Simulation summary

Calculations on Mg2BaP2 in I4/mmm, tetragonal with PBEsol yield a unit cell volume of 233.3 Å³ and a number of atoms in the cell of 10.
With r2SCAN+U, we obtain for FeZnO2 in Cm, monoclinic a unit cell volume (Z = 2) of 96.64 Å³.